[DFT (r2SCAN)] PdPt2Sc (P4/mmm, No. 123): reflectance at 450 nm = 62 %, reflectance at 550 nm = 64 %, reflectance at 633 nm = 56 %, reflectance at 650 nm = 55 %
[DFT (r2SCAN)] AgIn2Zn2 (C2/c, No. 15): reflectance at 450 nm = 81 %, reflectance at 550 nm = 81 %, reflectance at 633 nm = 80 %, reflectance at 650 nm = 80 %
[DFT (r2SCAN)] Mg2PtZn (I-4m2, No. 119): reflectance at 450 nm = 56 %, reflectance at 550 nm = 63 %, reflectance at 633 nm = 65 %, reflectance at 650 nm = 65 %
[DFT (r2SCAN)] AlCu6Zn8 (R-3, No. 148): reflectance at 450 nm = 49 %, reflectance at 550 nm = 69 %, reflectance at 633 nm = 66 %, reflectance at 650 nm = 68 %
[DFT (r2SCAN)] Cu4RbSe3 (P4/mmm, No. 123): reflectance at 450 nm = 21 %, reflectance at 550 nm = 22 %, reflectance at 633 nm = 18 %, reflectance at 650 nm = 18 %
[DFT (r2SCAN)] AlAu2Mg6 (Immm, No. 71): reflectance at 450 nm = 81 %, reflectance at 550 nm = 82 %, reflectance at 633 nm = 82 %, reflectance at 650 nm = 81 %
[DFT (r2SCAN)] LaPt2Sb2 (P21/m, No. 11): reflectance at 450 nm = 48 %, reflectance at 550 nm = 48 %, reflectance at 633 nm = 49 %, reflectance at 650 nm = 49 %
[DFT (r2SCAN)] FePd2Rh (P4mm, No. 99): reflectance at 450 nm = 63 %, reflectance at 550 nm = 67 %, reflectance at 633 nm = 66 %, reflectance at 650 nm = 67 %
[DFT (r2SCAN)] GaLaNiZn2 (Imm2, No. 44): reflectance at 450 nm = 58 %, reflectance at 550 nm = 52 %, reflectance at 633 nm = 58 %, reflectance at 650 nm = 58 %
[DFT (r2SCAN)] Ca3Ga2Pd5 (P4/mbm, No. 127): reflectance at 450 nm = 50 %, reflectance at 550 nm = 68 %, reflectance at 633 nm = 68 %, reflectance at 650 nm = 68 %
[DFT (r2SCAN)] Mo5NbTa2 (I4/mmm, No. 139): reflectance at 450 nm = 56 %, reflectance at 550 nm = 54 %, reflectance at 633 nm = 58 %, reflectance at 650 nm = 59 %
[DFT (r2SCAN)] Pd2Sc2Si (C2/c, No. 15): reflectance at 450 nm = 42 %, reflectance at 550 nm = 49 %, reflectance at 633 nm = 56 %, reflectance at 650 nm = 57 %